DFT results

When monoclinic Bi5Sn2Sr4 (space group P2/m) is calculated with r2SCAN+rVV10, the energy above hull is 54 meV/atom, the cohesive energy is 3.20 eV/atom, the states at Fermi level is 0.42 per eV per atom, the unenhanced Sommerfeld coefficient is 10.8 mJ/(mol K²), the density is 7.18 g/cm³ and the formation energy with spin-orbit coupling is -0.716 eV/atom.
When monoclinic V2CrTl2Se6 (space group C2/m) is calculated with DFT-r2SCAN, the energy above hull is 37 meV/atom, the cohesive energy is 3.70 eV/atom, the states at Fermi level is 0.27 per eV per atom, the unenhanced Sommerfeld coefficient is 7.0 mJ/(mol K²), the density is 6.41 g/cm³ and the formation energy with spin-orbit coupling is -0.752 eV/atom.
We ran DFT-r2SCAN on monoclinic Cu3RhCa3 (space group C2/m) and found that its energy above hull is 72 meV/atom, its cohesive energy is 3.50 eV/atom, its states at Fermi level is 0.39 per eV per atom, its unenhanced Sommerfeld coefficient is 6.51 mJ/(mol K²) and its density is 4.62 g/cm³.
We ran DFT-r2SCAN on tetragonal Al4Au3Ba2Si (space group P-4m2) and found that its energy above hull is 59 meV/atom, its cohesive energy is 3.90 eV/atom, its states at Fermi level is 0.52 per eV per atom, its unenhanced Sommerfeld coefficient is 12.2 mJ/(mol K²), its density is 7.43 g/cm³ and its formation energy with spin-orbit coupling is -0.582 eV/atom.
When orthorhombic Ga2MnZr8 (space group Immm) is calculated with DFT-r2SCAN, the energy above hull is 143 meV/atom, the cohesive energy is 5.12 eV/atom, the states at Fermi level is 0.69 per eV per atom, the unenhanced Sommerfeld coefficient is 18.0 mJ/(mol K²) and the density is 6.82 g/cm³.
When orthorhombic Au3MoV12 (space group Pmmm) is calculated with DFT-r2SCAN, the energy above hull is 22 meV/atom, the cohesive energy is 4.59 eV/atom, the states at Fermi level is 1.09 per eV per atom, the unenhanced Sommerfeld coefficient is 41.0 mJ/(mol K²), the density is 9.44 g/cm³ and the formation energy with spin-orbit coupling is -0.120 eV/atom.
When Sc2Ru3Al (space group P63/mmc) is calculated with DFT-r2SCAN, the energy above hull is 77 meV/atom, the cohesive energy is 5.62 eV/atom, the states at Fermi level is 0.65 per eV per atom, the unenhanced Sommerfeld coefficient is 9.24 mJ/(mol K²) and the density is 7.10 g/cm³.
We ran DFT-r2SCAN on TiPdAs (space group P-62m) and found that its energy above hull is 36 meV/atom, its cohesive energy is 4.67 eV/atom, its states at Fermi level is 0.13 per eV per atom, its unenhanced Sommerfeld coefficient is 0.90 mJ/(mol K²) and its density is 8.02 g/cm³.
When orthorhombic Ni3CoSi2 (space group Ibam) is calculated with DFT-r2SCAN, the energy above hull is 105 meV/atom, the cohesive energy is 5.04 eV/atom, the states at Fermi level is 0.49 per eV per atom, the unenhanced Sommerfeld coefficient is 6.90 mJ/(mol K²) and the density is 7.17 g/cm³.
We ran r2SCAN+rVV10 on tetragonal Ag3K2Cl8 (space group P4/mmm) and found that its energy above hull is 49 meV/atom, its cohesive energy is 2.78 eV/atom, its states at Fermi level is 0.21 per eV per atom, its unenhanced Sommerfeld coefficient is 6.4 mJ/(mol K²) and its density is 3.45 g/cm³.
When tetragonal Ni11Zr9 (space group I4/m) is calculated with DFT-r2SCAN, the energy above hull is 89 meV/atom, the cohesive energy is 5.48 eV/atom, the states at Fermi level is 0.58 per eV per atom, the unenhanced Sommerfeld coefficient is 27.4 mJ/(mol K²) and the density is 7.68 g/cm³.
We ran DFT-r2SCAN on trigonal Rh12Y2Sb7 (space group P-3) and found that its energy above hull is 0.0 meV/atom, its cohesive energy is 4.96 eV/atom, its states at Fermi level is 0.74 per eV per atom, its unenhanced Sommerfeld coefficient is 36.8 mJ/(mol K²), its density is 9.84 g/cm³ and its formation energy with spin-orbit coupling is -0.604 eV/atom.
We ran DFT-r2SCAN on tetragonal ScB4 (space group P4/mbm) and found that its energy above hull is 24 meV/atom, its cohesive energy is 6.29 eV/atom, its states at Fermi level is 0.11 per eV per atom, its unenhanced Sommerfeld coefficient is 1.30 mJ/(mol K²) and its density is 3.12 g/cm³.
When tetragonal IrCaSiN (space group P4/nmm) is calculated with DFT-r2SCAN, the energy above hull is 0.0 meV/atom, the cohesive energy is 5.83 eV/atom, the states at Fermi level is 0.14 per eV per atom, the unenhanced Sommerfeld coefficient is 1.28 mJ/(mol K²), the density is 7.18 g/cm³ and the formation energy with spin-orbit coupling is -1.159 eV/atom.
We ran DFT-r2SCAN on orthorhombic Rh3La2 (space group Fdd2) and found that its energy above hull is 104 meV/atom, its cohesive energy is 5.50 eV/atom, its states at Fermi level is 0.97 per eV per atom, its unenhanced Sommerfeld coefficient is 11.45 mJ/(mol K²) and its density is 9.12 g/cm³.
When tetragonal tungsten dioxydiiodide (WO2I2) (space group P4/mmm) is calculated with r2SCAN+rVV10, the energy above hull is 24 meV/atom, the cohesive energy is 4.73 eV/atom, the states at Fermi level is 0.17 per eV per atom, the unenhanced Sommerfeld coefficient is 1.95 mJ/(mol K²), the density is 5.87 g/cm³ and the formation energy with spin-orbit coupling is -1.316 eV/atom. Experimentally, WO2I2 (phase not stated) has a density of 6.39 g/cm³.